SrMg9Zn3 in C2/m by DFT-r2SCAN (remark: metallic, and in good metals electrons carry most of the heat) → K/G 1.49, longitudinal wave velocity 5.22 km/s, sound velocity v$_{T}$ (shear mode) 3.10 km/s, Debye sound velocity v$_{D}$ 3.44 km/s, θ$_{D}$ 367 K, amorphous limit of the lattice thermal conductivity 0.82 W/(m·K)